Computed values

Ta2Ru5P (tantalum ruthenium phosphide) (Pbam, orthorhombic) was studied in r2SCAN meta-GGA, where its Vzz(Ta) equals -10.1 ×10²¹ V/m², its (Vxx − Vyy)/Vzz at the Ta site equals 0.03, its Ta quadrupolar coupling constant CQ (absolute value) equals 773 MHz, its Ta NQR frequency ν_NQR (highest line) equals 166 MHz, its Vzz(P) equals 4.75 ×10²¹ V/m² and its (Vxx − Vyy)/Vzz at the P site equals 0.41. the Y-Ta-Ru compound YTa2Ru2 (I4/mmm, tetragonal) was studied in r2SCAN meta-GGA, where its Vzz(Ru) equals -7.63 ×10²¹ V/m², its (Vxx − Vyy)/Vzz at the Ru site equals 0.00, its Ru quadrupolar coupling constant CQ (absolute value) equals 84.9 MHz and its Ru NQR frequency ν_NQR (highest line) equals 25.5 MHz. BaCe2CoS5 (barium cerium cobalt sulfide) (I4/mcm, tetragonal) was studied in r2SCAN meta-GGA, where its Vzz(Ba) equals -3.48 ×10²¹ V/m², its (Vxx − Vyy)/Vzz at the Ba site equals 0.01, its Ba quadrupolar coupling constant CQ (absolute value) equals 19.8 MHz, its Ba NQR frequency ν_NQR (highest line) equals 9.92 MHz, its Vzz(Co) equals -3.68 ×10²¹ V/m² and its (Vxx − Vyy)/Vzz at the Co site equals 0.04. C12H12Br4O2 (C2/c, monoclinic) was studied in r²SCAN+rVV10, where its Vzz(O) equals -18.9 ×10²¹ V/m², its (Vxx − Vyy)/Vzz at the O site equals 0.96, its O quadrupolar coupling constant CQ (absolute value) equals 11.7 MHz and its O NQR frequency ν_NQR (highest line) equals 3.11 MHz. V3RhN (vanadium rhodium nitride) (Pm-3m, cubic) was studied in r2SCAN meta-GGA, where its Vzz(V) equals -7.29 ×10²¹ V/m², its (Vxx − Vyy)/Vzz at the V site equals 0.14, its V quadrupolar coupling constant CQ (absolute value) equals 9.17 MHz, its V NQR frequency ν_NQR (highest line) equals 1.96 MHz, its Vzz(Rh) equals 0.57 ×10²¹ V/m² and its (Vxx − Vyy)/Vzz at the Rh site equals 0.00. NiFeTe3 (P-6c2) was studied in r2SCAN meta-GGA, where its Vzz(Te) equals -20.7 ×10²¹ V/m² and its (Vxx − Vyy)/Vzz at the Te site equals 0.28. RbRuF6 (rubidium ruthenium fluoride) (R-3m, rhombohedral) was studied in r2SCAN meta-GGA, where its Vzz(Rb) equals 2.24 ×10²¹ V/m², its (Vxx − Vyy)/Vzz at the Rb site equals 0.00, its Rb quadrupolar coupling constant CQ (absolute value) equals 7.23 MHz, its Rb NQR frequency ν_NQR (highest line) equals 3.62 MHz, its Vzz(Ru) equals -0.62 ×10²¹ V/m² and its (Vxx − Vyy)/Vzz at the Ru site equals 0.00. Within r2SCAN meta-GGA, Pt3Ga2Sb (platinum gallium antimonide) (Cmcm, orthorhombic) is found to have a Vzz(Ga) of 3.06 ×10²¹ V/m², a (Vxx − Vyy)/Vzz at the Ga site of 0.75, a Ga quadrupolar coupling constant CQ (absolute value) of 12.7 MHz, a Ga NQR frequency ν_NQR (highest line) of 6.90 MHz, a Vzz(Sb) of -3.52 ×10²¹ V/m² and a (Vxx − Vyy)/Vzz at the Sb site of 0.86. KNa2BiCl6 (potassium sodium bismuth chloride) (R3, rhombohedral) was studied in r²SCAN+rVV10, where its Vzz(K) equals 0.77 ×10²¹ V/m², its (Vxx − Vyy)/Vzz at the K site equals 0.00, its K quadrupolar coupling constant CQ (absolute value) equals 1.12 MHz, its K NQR frequency ν_NQR (highest line) equals 0.559 MHz, its Vzz(Bi) equals -2.54 ×10²¹ V/m² and its (Vxx − Vyy)/Vzz at the Bi site equals 0.00. Within r2SCAN meta-GGA, BaSrAg2O4 (barium strontium silver oxide) (I4/mmm, tetragonal) is found to have a Vzz(Sr) of -1.98 ×10²¹ V/m², a (Vxx − Vyy)/Vzz at the Sr site of 0.00, a Sr quadrupolar coupling constant CQ (absolute value) of 14.6 MHz, a Sr NQR frequency ν_NQR (highest line) of 2.44 MHz, a Vzz(O) of 16.1 ×10²¹ V/m² and a (Vxx − Vyy)/Vzz at the O site of 0.25. Within r2SCAN meta-GGA, the Y-Au compound YAu4 (I4/m, tetragonal) is found to have a Vzz(Y) of -2.32 ×10²¹ V/m² and a (Vxx − Vyy)/Vzz at the Y site of 0.00. LaWGe3 (lanthanum tungsten germanide) (P63/mmc, hexagonal) was studied in r2SCAN meta-GGA, where its Vzz(La) equals -1.28 ×10²¹ V/m², its (Vxx − Vyy)/Vzz at the La site equals 0.00, its La quadrupolar coupling constant CQ (absolute value) equals 6.38 MHz, its La NQR frequency ν_NQR (highest line) equals 1.37 MHz, its Vzz(W) equals -12.3 ×10²¹ V/m² and its (Vxx − Vyy)/Vzz at the W site equals 0.00. Within r2SCAN meta-GGA, AgSbF6 (P42/mcm) is found to have a Vzz(Ag) of 0.84 ×10²¹ V/m², a (Vxx − Vyy)/Vzz at the Ag site of 0.00, a Vzz(Sb) of 1.58 ×10²¹ V/m², a (Vxx − Vyy)/Vzz at the Sb site of 0.45, a Sb quadrupolar coupling constant CQ (absolute value) of 20.7 MHz and a Sb NQR frequency ν_NQR (highest line) of 6.00 MHz. the La-Mn-Fe compound La3MnFe8 (R3m, rhombohedral) was studied in r2SCAN meta-GGA, where its Vzz(Mn) equals -0.43 ×10²¹ V/m², its (Vxx − Vyy)/Vzz at the Mn site equals 0.00, its Mn quadrupolar coupling constant CQ (absolute value) equals 3.39 MHz and its Mn NQR frequency ν_NQR (highest line) equals 1.02 MHz. NaAgOsCl6 (sodium silver osmium chloride) (P-31c, trigonal) was studied in r2SCAN meta-GGA, where its Vzz(Cl) equals 18.5 ×10²¹ V/m², its Cl quadrupolar coupling constant CQ (absolute value) equals 36.5 MHz and its Cl NQR frequency ν_NQR (highest line) equals 18.5 MHz. Within r²SCAN+rVV10, C9H6O (P212121, orthorhombic) is found to have a Vzz(O) of -17.5 ×10²¹ V/m², a (Vxx − Vyy)/Vzz at the O site of 0.30, an O quadrupolar coupling constant CQ (absolute value) of 10.8 MHz and an O NQR frequency ν_NQR (highest line) of 3.19 MHz. Within r2SCAN meta-GGA, the Ti-Au-Al compound TiAu4Al (Cmmm, orthorhombic) is found to have a Vzz(Ti) of -3.20 ×10²¹ V/m², a (Vxx − Vyy)/Vzz at the Ti site of 0.02, a Ti quadrupolar coupling constant CQ (absolute value) of 19.1 MHz, a Ti NQR frequency ν_NQR (highest line) of 4.10 MHz, a Vzz(Al) of 0.28 ×10²¹ V/m² and a (Vxx − Vyy)/Vzz at the Al site of 0.70. Within r2SCAN meta-GGA, PaFeSi2 (protactinium iron silicide) (Pnma, orthorhombic) is found to have a Vzz(Fe) of -4.11 ×10²¹ V/m² and a (Vxx − Vyy)/Vzz at the Fe site of 0.64. CrVO5 (chromium vanadium oxide) (Pnma, orthorhombic) was studied in r²SCAN+U, where its Vzz(Cr) equals 2.59 ×10²¹ V/m², its (Vxx − Vyy)/Vzz at the Cr site equals 1, its Cr quadrupolar coupling constant CQ (absolute value) equals 9.41 MHz, its Cr NQR frequency ν_NQR (highest line) equals 5.43 MHz, its Vzz(V) equals 2.29 ×10²¹ V/m² and its (Vxx − Vyy)/Vzz at the V site equals 0.71. BaUTiO6 (barium uranium titanium oxide) (P21/c, monoclinic) was studied in r2SCAN meta-GGA, where its Vzz(Ti) equals 2.01 ×10²¹ V/m², its (Vxx − Vyy)/Vzz at the Ti site equals 0.62, its Ti quadrupolar coupling constant CQ (absolute value) equals 12.0 MHz and its Ti NQR frequency ν_NQR (highest line) equals 2.46 MHz. Within r2SCAN meta-GGA, CaFeCoAs2 (calcium iron cobalt arsenide) (I-4m2, tetragonal) is found to have a Vzz(Co) of -4.40 ×10²¹ V/m², a (Vxx − Vyy)/Vzz at the Co site of 0.68, a Co quadrupolar coupling constant CQ (absolute value) of 44.7 MHz, a Co NQR frequency ν_NQR (highest line) of 9.11 MHz, a Vzz(As) of 6.42 ×10²¹ V/m² and a (Vxx − Vyy)/Vzz at the As site of 0.59. Within r2SCAN meta-GGA, the Fe-Rh-Ir compound Fe14RhIr (P4/mmm, tetragonal) is found to have a Vzz(Rh) of 0.38 ×10²¹ V/m² and a (Vxx − Vyy)/Vzz at the Rh site of 0.00. Tl2CaP2O6 (R-3m, rhombohedral) was studied in r2SCAN meta-GGA, where its Vzz(Tl) equals 8.29 ×10²¹ V/m², its (Vxx − Vyy)/Vzz at the Tl site equals 0.00, its Vzz(Ca) equals 1.13 ×10²¹ V/m², its (Vxx − Vyy)/Vzz at the Ca site equals 0.00, its Ca quadrupolar coupling constant CQ (absolute value) equals 1.12 MHz and its Ca NQR frequency ν_NQR (highest line) equals 0.240 MHz. Within r2SCAN meta-GGA, the Y-Cu-Bi compound Y5Cu2Bi (I4/mcm, tetragonal) is found to have a Vzz(Cu) of 2.49 ×10²¹ V/m², a (Vxx − Vyy)/Vzz at the Cu site of 0.02, a Cu quadrupolar coupling constant CQ (absolute value) of 13.2 MHz, a Cu NQR frequency ν_NQR (highest line) of 6.61 MHz, a Vzz(Bi) of -9.41 ×10²¹ V/m² and a (Vxx − Vyy)/Vzz at the Bi site of 0.00.